Calculated properties

| formula | space group | case | theory | remark | total spin magnetic moment of the cell [μB] |
|---|---|---|---|---|---|
| Mg$_{5}$Ni | P$\bar{6}$2m, #189 | Co-for-Ni substitution (CoNi), on 1 of 6 sublattice sites | PBEsol | doubtful | 0.671 |